Calculated properties

Within r²SCAN with HSE06 band edges, a S-on-Ge antisite in olivine-type Mg2GeS4 (in the growth that favours it most) is found to have a ΔHf (EF = E_VBM + Eg/2) of 2.17 eV.